vdW-DF-cx predicts that cubic ZnCu4In (#216) (constrained to the MgCu4In lattice) has a D(E) averaged from about 0.2 eV below to about 0.2 eV above E_F of 0.420 states/eV per atom.
PBEsol gives orthorhombic CsKMgPb (#38) a D(E) averaged from about 0.2 eV below to about 0.2 eV above E_F of 0.361 states/eV per atom, a polycrystalline shear modulus in the Voigt-Reuss-Hill approximation of 5.28 GPa, a Young's modulus E in the Hill approximation of 13.75 GPa, an E − E(P21/m) of 10.38 meV per atom, a ν (Hill average) of 0.302 and a polycrystalline longitudinal sound velocity of 2.193 km/s.
LDA predicts that the (0001) face of rhombohedral Ni3Ge2 (#166) (12.2 Å thick film) has a D(E) averaged from about 0.2 eV below to about 0.2 eV above E_F of 0.612 states/eV per atom.
r²SCAN+rVV10 gives tetragonal LaHf2Ni (#123) a D(E) averaged from about 0.2 eV below to about 0.2 eV above E_F of 1.072 states/eV per atom.
optB86b-vdW gives tetragonal La2Bi2In2O (#139) a D(E) averaged from about 0.2 eV below to about 0.2 eV above E_F of 0.563 states/eV per atom.
HLE17 gives orthorhombic Nb3W2Mo3 (#71) a D(E) averaged from about 0.2 eV below to about 0.2 eV above E_F of 0.512 states/eV per atom.
r2SCAN predicts that Mg3Y4Co2 (P2/m) has a D(E) averaged from about 0.2 eV below to about 0.2 eV above E_F of 0.787 states/eV per atom.
r2SCAN gives orthorhombic VMo (#65) a D(E) averaged from about 0.2 eV below to about 0.2 eV above E_F of 0.868 states/eV per atom, a Fermi velocity averaged over the Fermi surface of 5.189 10⁵ m/s, a direction-averaged ω_p of 7.375 eV and a direction-averaged ρλ of 5.985 10⁻¹⁶ Ω m².
r2SCAN gives MoNi7 (Fm-3m) a D(E) averaged from about 0.2 eV below to about 0.2 eV above E_F of 1.030 states/eV per atom, a DOS spin polarization near E_F of -33.18 % and a highest spin magnetic moment among all atomic sites of 0.893 Bohr magnetons.
optB88-vdW gives trigonal Ti3S2Se4 (#156) ((0001)-plane biaxial strain: +1%, cell clamped out of plane) a D(E) averaged from about 0.2 eV below to about 0.2 eV above E_F of 0.244 states/eV per atom, a strain energy of 1.900 meV per atom and a direction-averaged in-plane stress σ_ip (positive for tension) of 1.442 GPa.
M06-SX predicts that tetragonal Hf2MnIn (#123) has a D(E) averaged from about 0.2 eV below to about 0.2 eV above E_F of 0.203 states/eV per atom and a Fermi velocity averaged over the Fermi surface of 5.410 10⁵ m/s.
PBEsol gives WRhCoCu (F-43m) a D(E) averaged from about 0.2 eV below to about 0.2 eV above E_F of 0.899 states/eV per atom, a Fermi velocity averaged over the Fermi surface of 2.092 10⁵ m/s, a DOS spin polarization near E_F of 19.00 % and a highest spin magnetic moment among all atomic sites of 0.439 Bohr magnetons.